r2SCAN gives rhombohedral Fe3Co2Ga3 (R3m, No. 160) a Wad on MgO(001) (r2SCAN) of 0.48 J/m^2 and a wetting ratio on MgO(001) (r2SCAN) of 0.15.